DFT results

Compound, Symmetry, Case, Theory, Phononic part of the thermal conductivity for heat flow along the crystallographic a axis [W/(m·K)], κ_lat (b axis) [W/(m·K)], Phonon thermal conductivity parallel to c [W/(m·K)]
BiSc3S6, "P2_1/m, no. 11", 300 K, r2SCAN, 0.98, 2.5, 1.4